{"compound": "hexagonal CaGeMg", "space_group": "P6̄2m", "system": "n-type conduction", "method": "r²SCAN + spin-orbit coupling", "remark": "The undoped crystal's own electrons and holes change the coefficient by 10 μV/K or more up to 10¹⁸ per cm³ at 300 K, up to 10¹⁹ at 600 K and up to 10¹⁹ at 900 K, and the second set's often at heavier doping and lower temperature too. Those values hang on the gap, and on giving electrons and holes the same relaxation time. r2SCAN usually makes a gap too narrow. HSE06 gives these bands a gap of 0.24 eV", "peak thermoelectric power factor per relaxation time at 300 K for a thermopower magnitude of 100 μV/K or more [×10¹⁰ W/(m K² s)]": 1.8}